{"formula": "ZrRuC", "sg": "No. 189", "xc": "LAK", "mean density of states in a window of roughly ±0.2 eV centred on EF [states/eV per atom]": 0.491}
{"formula": "Sc3Pd2Zn3", "sg": "No. 189", "xc": "DFT-r2SCAN", "ρλ along the worst axis [×10⁻¹⁶ Ω m²]": 21.4}
{"formula": "Sr2TeF2", "sg": "No. 139", "case": "free holes", "xc": "r2SCAN with spin–orbit coupling", "Seebeck coefficient α for a doping density of 1e+18/cm³ at 600 K [μV/K]": 748, "Seebeck coefficient α for a doping density of 1e+19/cm³ at 600 K [μV/K]": 550, "Seebeck coefficient α for a doping density of 1e+20/cm³ at 600 K [μV/K]": 352, "Seebeck coefficient α for a doping density of 1e+21/cm³ at 600 K [μV/K]": 157}
{"formula": "MgTi2Pd4Zn", "sg": "R-3m", "xc": "DFT-r2SCAN", "mean Bader atomic volume of magnesium [Å^3]": 5.3, "mean Bader atomic volume of titanium [Å^3]": 10.0, "mean Bader atomic volume of palladium [Å^3]": 20.9, "mean Bader atomic volume of zinc [Å^3]": 12.4}
{"formula": "FrZnI3", "sg": "No. 36", "xc": "mBEEF", "harmonic mean of the directional hole effective masses [m0]": 0.907}
{"formula": "wurtzite AlN", "sg": "P63mc", "case": "B on Al's site next to a vacancy of N", "xc": "DFT-HSE06", "remark": "B_Al–v_N can rearrange into a lower defect", "transition level ε(3+/2+) measured from the VBM [eV]": 1.36, "transition level ε(3+/2+) measured down from the CBM [eV]": 4.24, "transition level ε(2+/1+) measured from the VBM [eV]": 1.42, "transition level ε(2+/1+) measured down from the CBM [eV]": 4.18, "transition level ε(1+/0) measured from the VBM [eV]": 4.64, "transition level ε(1+/0) measured down from the CBM [eV]": 0.96}
{"formula": "Y2VIr4Si3", "sg": "No. 115", "xc": "DFT-r2SCAN", "⟨q_Bader⟩(Y) [e]": 1.81, "⟨q_Bader⟩(V) [e]": 1.12, "⟨q_Bader⟩(Ir) [e]": -1.89, "⟨q_Bader⟩(Si) [e]": 0.95}
{"formula": "Cu2CdSiTeSe3", "sg": "No. 8", "xc": "DFT-r2SCAN", "C46 [GPa]": -0.8}
{"formula": "Bi2SeO6", "sg": "Ccce", "xc": "r2SCAN+D4", "lowest ω_opt(Γ) (< 0 if imaginary) [1/cm]": 44.05, "orientationally averaged electronic relative permittivity εr,∞": 5.094, "isotropically averaged refractive index n(λ → ∞)": 2.257}
{"formula": "AcScTeO6", "sg": "No. 149", "xc": "DFT-HSE06", "volume per atom [Å^3/atom]": 14.7}
{"formula": "In2SnTeO8", "sg": "No. 65", "xc": "DFT (LDA)", "harmonic mean of the directional hole effective masses [m0]": 1.496}
{"formula": "I41/amd GdVO4(100) on I-42d ZnSnSb2(101)", "xc": "r2SCAN+rVV10 with HSE06 band edges", "remark": "4f levels left out", "valence-band edge of GdVO4 above that of ZnSnSb2 [eV]": -4.11, "conduction-band edge of GdVO4 above that of ZnSnSb2 [eV]": -0.02}
{"formula": "melt-quenched amorphous Ge39Si10Se19.4S31.6", "xc": "DFT-HSE06", "remark": "a learned potential made the glass", "calculated gap without tail states [eV]": 2.00}
{"formula": "HfB12(100) [Fm-3m] covered by LaSb(100) [Fm-3m]", "xc": "r2SCAN+rVV10", "ideal work of separation [J m-2]": 1.56, "smallest cross-interface atomic separation [Å]": 2.21, "ΔΦ (LaSb relative to HfB12) [eV]": -0.82}
{"formula": "YPTe", "sg": "No. 62", "xc": "DFT-HSE06", "calculated min. direct gap [eV]": 0.92, "calculated band gap with SOC [eV]": 0.36, "calculated minimum direct band gap with spin-orbit coupling [eV]": 0.86}
{"formula": "Mg16TcSb7N24", "sg": "No. 6", "xc": "HSEsol", "magnetization M [μ_B/atom]": 0.00}
{"formula": "MnTaMoO6", "sg": "P42nm", "xc": "r2SCAN+U", "F_vib(50 K) [meV atom⁻¹]": 66, "F_vib(100 K) [meV atom⁻¹]": 65, "F_vib(200 K) [meV atom⁻¹]": 56, "F_vib(298 K) [meV atom⁻¹]": 40, "F_vib(600 K) [meV atom⁻¹]": -46, "F_vib(1000 K) [meV atom⁻¹]": -216}
{"formula": "InAlO3", "sg": "P63mc", "case": "interstitial H", "xc": "the study of a defect (r2SCAN, against HSE06's band edges)", "defect formation enthalpy at mid-gap EF under the growth conditions most favourable to the defect [eV]": 0.32}
{"formula": "Cu3NbSeTe3", "sg": "No. 160", "xc": "PET-OMAD-S (machine-learned potential)", "volume per atom [Å^3/atom]": 24.5}
{"formula": "SrMoSiO5", "sg": "No. 15", "xc": "r2SCAN+U", "energy separation to the next valence band of the same spin [eV]": 0.00}
{"formula": "Nb2Fe3Ga", "sg": "No. 194", "xc": "DFT-r2SCAN", "slope of ln(magnetic moment) vs. ln(volume)": 1.75, "bulk modulus [GPa]": 163}
{"formula": "Y3Ag2In9", "sg": "No. 71", "xc": "DFT-r2SCAN", "In 5p orbital occupancy per atom": 2.2, "occupied In 5p band centre relative to EF [eV]": -3.32}
{"formula": "BaBi2S6", "sg": "No. 162", "xc": "DFT-PBEsol", "remark": "doubtful: the gap is so narrow that the bands may be inverted", "harmonic mean of the directional hole effective masses [m0]": 2.334}
{"formula": "Mg4Zn3O7", "sg": "No. 166", "case": "pressurized to 4 GPa", "xc": "LAK", "harmonic mean of the directional hole effective masses [m0]": 1.286}